According to r²SCAN, Li$_{2}$PPd (P6$_{3}$/mmc) has a unit cell volume (Z = 2) of 114.5 Å³.

According to r²SCAN, Hg2Cd3S4Se (I-4m2) has a unit cell volume of 528.0 Å³, a number of formula units Z of 2 and a volume per atom of 26.40 Å³.